DFT results

MoCrBe4 in P-3m1 by r²SCAN -> volume of the unit cell (12 atoms) 119.6 Å³, volume per atom 9.970 Å³